Task: estimate the r2SCAN meta-GGA result for orthorhombic Ti3Mn4P4 [Immm, no. 71].
Answer: mean atoms-in-molecules (AIM) basin volume for Ti 10.0 Å³, mean atoms-in-molecules (AIM) basin volume for Mn 11.0 Å³ and mean atoms-in-molecules (AIM) basin volume for P 17.5 Å³